Within r²SCAN+rVV10 shifted to the HSE06 gap, Br2GeSc2 [R-3m] is found to have a refractive index n (λ → ∞) of 3.54, a clamped-ion dielectric permittivity ε(∞) of 12.5, a n at 589 nm of 2.22, a long-wavelength birefringence of 0.986, an optical anisotropy Δn (589 nm) of 2.304 and a direct absorption edge (α = 1 μm⁻¹) of 1.06 eV.
Within r2SCAN, Sr2P2S6 [P21/c] is found to have a most intense Raman peak of 384 cm-1, an area % of the strongest Raman peak of 32, an absolute Raman scattering efficiency of the strongest line of 760 ×10⁻⁹ per cm per sr, a Raman scattering efficiency dS/dΩ summed over all modes of 2400 ×10⁻⁹ per cm per sr and an average electronic permittivity ε_el of 4.54.
The (010) surface of Cd3SeTe2 [Cc] (20.2 Å film) was studied in MACE-MPA-0+D3(BJ) (machine-learned potential), where its surface energy σ equals 0.4 J/m2.
Within r²SCAN+rVV10, Ge0.5Pb0.36Al0.14O1.57 glass (remark: a learned potential made the glass) is found to have a density of 5.691 g cm⁻³, a Young's modulus E of 44.090 GPa, a mean coordination of the cations of 4.605, an average bond length of 2.082 Å and an energy of formation of -1.844 eV/atom.
Ba3Si4 [P4_2/mnm] was studied in r2SCAN (remark: without LO-TO splitting), where its highest phonon wavenumber at q = 0 (without LO–TO splitting) equals 448 cm-1.
Within PBEsol, CsMg4P2Sb [P4/mmm] is found to have a bulk modulus K of 27 GPa.
Sr2ZnRuO6 [C2/m] was studied in r2SCAN, where its density equals 5.94 g cm⁻³.
Within G0W0+BSE, C2F4 [P21/c] is found to have a binding energy of the lowest Q = 0 exciton of 4.013 eV, a spectral position of the lowest-energy bright exciton of 6.540 eV and a n(589 nm) with excitonic effects of 1.429.
Within r2SCAN, LaPd3Sn2 [C2/m] is found to have a mean Bader charge on lanthanum atoms of 1.58 e, a mean Bader charge on palladium atoms of -0.65 e and a mean Bader charge on tin atoms of 0.19 e.
LaPtSi2 [Cmcm] was studied in r2SCAN, where its square root of the a-axis mean-square displacement of Si at 298 K equals 0.088 Å, its b-axis RMS displacement of Si at 298 K equals 0.071 Å and its Si c-axis RMS displacement at 298 K equals 0.077 Å.
Cu4AgAu3 [I4/mmm] was studied in r2SCAN, where its density of states at the Fermi level equals 0.28 per eV per atom.
Within r2SCAN, MgPd4Pt4 [I4/mmm] is found to have a stiffness matrix element C11 of 288 GPa, a stiffness matrix element C12 of 130 GPa, a stiffness matrix element C13 of 181 GPa, a stiffness matrix element C33 of 263 GPa, a stiffness matrix element C44 of 104 GPa and a stiffness matrix element C66 of 55.0 GPa.
Electrons in Sr2PdTiO6 [I4/m] was studied in r²SCAN with spin–orbit coupling (remark: The undoped crystal's own electrons and holes change the coefficient by 10 μV/K or more up to 10¹⁸ per cm³ at 900 K, and the second set's often at heavier doping and lower temperature too. Those values hang on the gap, and on giving electrons and holes the same relaxation time. r2SCAN usually makes a gap too narrow. HSE06 gives these bands a gap of 2.27 eV), where its (S²σ/τ)_max at T = 300 K equals 25 ×10¹⁰ W/(m K² s), its (S²σ/τ)_max at T = 600 K equals 61 ×10¹⁰ W/(m K² s) and its (S²σ/τ)_max at T = 900 K equals 91 ×10¹⁰ W/(m K² s).
Ba2GeSe5 [P21/c] was studied in r²SCAN+rVV10, where its electron DOS effective mass equals 1.1 m_0, its effective density of states in the conduction band at 300 K equals 3e+19 cm⁻³, its energy separation to the next conduction band equals 0.00 eV, its hole mass equals 2.0 m_0, its hole DOS effective mass equals 5.3 m_0 and its effective density of states for holes at T = 300 K equals 3.1e+20 cm⁻³.
Li2NbO3 [C2/m] was studied in r2SCAN, where its stiffness matrix element C11 equals 273 GPa, its stiffness matrix element C12 equals 96.7 GPa, its stiffness matrix element C13 equals 25.2 GPa, its stiffness matrix element C22 equals 270 GPa, its stiffness matrix element C23 equals 36.9 GPa and its stiffness matrix element C33 equals 211 GPa.
Within r²SCAN+rVV10, Sc(NH3)Br3 [P-1] is found to have an effective mass m_n* for electrons 16° away from [11−1] of 3.6 m_0, an effective mass m_n* for electrons 11° away from [1−1−1] of 11 m_0 and a m_e* (22° from [100]) of 12 m_0.